Simulation summary

[r²SCAN] Dy₄VMn₃BeB₁₅ [Pm] (remark: 4f moments left out): magnetic moment = 0.00 μB per formula unit
[GGA-PBE] Mn₂FeSi [F4̄3m]: magnetic moment = 0.00 μB per formula unit
[r²SCAN] NaCu₂Ta₄O₁₂ [Pmmn]: magnetic moment = 1.00 μB per formula unit
[r²SCAN] Cd₂Cr₃RhSe₈ [C2/c]: magnetic moment = 9.00 μB per formula unit
[r²SCAN] MnCdCl2 [C2/m]: magnetic moment = 0.00 μB per formula unit
[GGA-PBE] UMgOs₂ [Fm3̄m]: magnetic moment = 0.86 μB per formula unit
[GGA-PBE] Ba₂MnSnO₆ [P3̄m1] (remark: another spin order may be lower): magnetic moment = 3.0 μB per formula unit
[r²SCAN] Rb₃TlO₃ [P2₁/c]: magnetic moment = 0.00 μB per formula unit
[r²SCAN+rVV10] SrV₃O₈ [C2/m]: magnetic moment = 1.00 μB per formula unit
[r²SCAN] Li₄TaAs₃ [Ibca]: magnetic moment = 0.00 μB per formula unit
[r²SCAN+rVV10] KCoGa5 [Cmcm]: magnetic moment = 0.00 μB per formula unit
[LDA] L10 NiFe [P4/mmm]: magnetic moment = 2.88 μB per formula unit
[r²SCAN+U] NiRuTaO6 [Pmn21]: magnetic moment = 0.00 μB per formula unit
[HSE] LiPbLuF₆ [P6̄]: magnetic moment = 0.00 μB per formula unit
[r²SCAN+U+rVV10] FeNb₂O₇ [P1̄]: magnetic moment = 0.5 μB per formula unit
[r²SCANh] Bi2SnSe4 [R-3m]: magnetic moment = 0.00 μB per formula unit
[GGA-PBE] Na₄TeO₅ [C2/c]: magnetic moment = 0.00 μB per formula unit
[r²SCAN] Ca₄Fe₆WO₁₆ [Fmm2]: magnetic moment = 0.00 μB per formula unit
[r²SCAN] CsRbAu [Pnma]: magnetic moment = 0.00 μB per formula unit
[r²SCAN] UCoBi₂ [P4/nmm] (remark: the magnetic order is undecided): magnetic moment = 0.00 μB per formula unit
[r²SCAN+U] Li₂FeF₄ [I4₁/amd]: magnetic moment = 0.00 μB per formula unit
[r²SCAN] EuPt [P6₃/mmc] (remark: another spin order may be lower): magnetic moment = 6.99 μB per formula unit
[v2-sregTM] IrNi₇ [Fm3̄m]: magnetic moment = 5.11 μB per formula unit
[r²SCAN+U] 2H delafossite CuCrO₂: magnetic moment = 0.00 μB per formula unit